We ran r2SCAN+rVV10 on tetragonal Sr2TiO4(001) with a cubic ZrMo2(100) overlayer and found that its minimum atom–atom distance between film and substrate is 2.03 Å and its interface dipole Δ is 1.93 eV.